zinc-blende GaSb (space group F-43m), interstitial Sb, in the growth that favours it most
functional: r2SCAN+rVV10 with HSE06 band edges
E_f(q = +1, E_F = E_VBM): 3.32 eV
E_f(q = 0, E_F = E_VBM): 3.46 eV
E_f(q = -1, E_F = E_VBM): 4.17 eV
E_f(q = -2, E_F = E_VBM): 5.35 eV
E_f(q = -3, E_F = E_VBM): 6.51 eV

RuIrGe2 (space group Pmc21)
functional: r2SCAN
formation enthalpy: -0.3 eV per atom